Computed values

With r2SCAN meta-GGA, we obtain for Rh2MoV3 (#65) a magnetic moment of 0.49 μB/atom.
With r2SCAN+rVV10, we obtain for KH2PO4 (P-1) a magnetic moment of 0.00 μB/atom.
With r2SCAN meta-GGA, we obtain for LaFe2Al3 (Cmcm) a magnetic moment of 0.00 μB/atom.
With PBEsol+SOC, we obtain for Co4Y2SiGeAs2 (#38) a magnetic moment of 0.24 μB/atom.
With PBEsol+U+SOC, we obtain for Fe2SrO6 (#162) (remark: not the ground state) a magnetic moment of 0.67 μB/atom.
Calculations on V6YS8 (#10) with r2SCAN meta-GGA yield a magnetic moment of 0.00 μB/atom.
Calculations on Sr2CuTeO6 (I4/m) with r2SCAN meta-GGA yield a magnetic moment of 0.00 μB/atom.
Calculations on rock salt BiLa with r2SCAN meta-GGA yield a magnetic moment of 0.00 μB/atom.
With r2SCAN+D3(BJ), we obtain for VTi3S3Se5 (#156) a magnetic moment of 0.09 μB/atom.
Calculations on La2FeZnO6 (R-3) (at 10 GPa) with r2SCAN meta-GGA yield a magnetic moment of 0.40 μB/atom.
Calculations on AgCa4Sr3 (#123) with r2SCAN meta-GGA yield a magnetic moment of 0.00 μB/atom.
Calculations on Sb3Te2S8 (#12) with r2SCAN+rVV10 yield a magnetic moment of 0.00 μB/atom.
Calculations on CsReCl6 (R-3) with GGA-PBEsol yield a magnetic moment of 0.25 μB/atom.
Calculations on Mg11Mn8Fe2Ge8VO40 (#166) with r2SCAN+U (remark: the magnetic order is undecided) yield a magnetic moment of 0.16 μB/atom.
With r2SCAN meta-GGA, we obtain for Y10NiZn3 (P63/mmc) a magnetic moment of 0.00 μB/atom.
Calculations on Ga2AgBa8 (#12) with r2SCAN meta-GGA yield a magnetic moment of 0.02 μB/atom.
With r2SCAN meta-GGA, we obtain for MgGa2GeN4 (I-4) a magnetic moment of 0.00 μB/atom.
With r2SCAN meta-GGA, we obtain for K3Li2ScF9 (P-3m1) a magnetic moment of 0.07 μB/atom.
With r2SCAN meta-GGA, we obtain for Be4Ba3Si4B4O21 (#7) a magnetic moment of 0.00 μB/atom.
Calculations on MoWVSe6 (Cm) with rev-vdW-DF2 yield a magnetic moment of 0.06 μB/atom.
With r2SCAN meta-GGA, we obtain for AuCa3N (#167) a magnetic moment of 0.00 μB/atom.
With r2SCAN meta-GGA, we obtain for Zn6Co6Y (#71) a magnetic moment of 0.67 μB/atom.
With HISS, we obtain for TmIn3 (Pm-3m) a magnetic moment of 0.25 μB/atom.
With r2SCAN meta-GGA, we obtain for Fe4ZrSi2 (#58) a magnetic moment of 1.33 μB/atom.
With r2SCAN+rVV10, we obtain for Cu3As2 (Cmcm) a magnetic moment of 0.00 μB/atom.
Calculations on V4GaN2S (#187) with r2SCAN meta-GGA yield a magnetic moment of 0.00 μB/atom.
Calculations on Rh2Si (#225) with GGA-PBEsol yield a magnetic moment of 0.00 μB/atom.
With r2SCAN meta-GGA, we obtain for Ga4Mg3O9 (#12) a magnetic moment of 0.00 μB/atom.
With r2SCAN+U, we obtain for RuTiLaO6 (#182) a magnetic moment of 0.00 μB/atom.
Calculations on Pd9Hf3K2As3P4 (#174) with r2SCAN+rVV10 yield a magnetic moment of 0.00 μB/atom.
Calculations on Ca2FeIr5B2 (P4/mbm) with r2SCAN meta-GGA yield a magnetic moment of 0.38 μB/atom.
With r2SCAN+D4, we obtain for CuC2N2Se2 (#2) a magnetic moment of 0.14 μB/atom.